Simulation summary

ordered Ga1.75Al0.25O3 [P-1], V_Al migration, ion charge: 3, path: the easiest by r²SCAN on a learned potential's paths -> diffusion barrier along a path using only the mobile ion's own lattice sites 4.90 eV